When YIn2N3 [Cmc21] is calculated with HSE06 with spin-orbit coupling where it matters, averaged at 300 K, over all directions, the mean hole mass in HSE06 is 4.19 mₑ.
When tetragonal AgGa2AsSe2 [I-4m2] is calculated with HSE06 with spin-orbit coupling where it matters, averaged at 300 K, over all directions, the mean hole mass in HSE06 is 0.41 mₑ.
We ran HSE06 with spin-orbit coupling where it matters, averaged at 300 K, over all directions on Hg2CdZnS4 [I-4] (carriers: both) and found that its mean hole mass in HSE06 is 0.85 mₑ.